DFT results

When SmIr3P (I4mm) is calculated with r²SCAN, the cell volume (Z = 2) is 168.7 Å³.

We ran r²SCAN on Ca5Pt2Bi (I4/mcm) and found that its cell volume is 901.1 Å³, its number of atoms in the cell is 32 and its volume per atom is 28.16 Å³.

When Y2Zr2Rh3 (No. 166) is calculated with r²SCAN, the cell volume (hexagonal axes) is 448.1 Å³ and the number of atoms in the cell is 21.

When K2Li4SbAs (No. 25) is calculated with r²SCAN, the cell volume (8 atoms) is 202.9 Å³.

When BaAg2MnO6 (No. 62) is calculated with r²SCAN, the cell volume is 610.4 Å³, the number of atoms in the cell is 40 and the volume per atom is 15.26 Å³.

We ran r²SCAN on La2PdPtAu2Al4 (No. 38) and found that its cell volume (Z = 2) is 408.4 Å³.

We ran GGA-PBE on double perovskite Sr2TmNbO6 and found that its cell volume is 282.0 Å³, its number of atoms in the cell is 20 and its volume per atom is 14.10 Å³.

When NaRhZn2P (No. 129) is calculated with r2SCAN+rVV10, the cell volume is 162.4 Å³, the number of atoms in the cell is 10 and the volume per atom is 16.24 Å³.

When SrPdZn11 (No. 12) is calculated with r²SCAN, the cell volume is 415.5 Å³, the number of atoms in the cell is 26 and the volume per atom is 15.98 Å³.

We ran GGA-PBEsol on CrAg3S4 (Fmm2) and found that its cell volume (32 atoms) is 664.9 Å³ and its volume per atom is 20.78 Å³.

When LiTbSe2 (R-3m) is calculated with PET-OMat-S (machine-learned potential), the cell volume (hexagonal axes, Z = 3) is 281.9 Å³ and the volume per atom is 23.49 Å³.

When In2HfSiO7 (Cm) is calculated with SevenNet-l3i5 (machine-learned potential), the cell volume (Z = 2) is 307.9 Å³.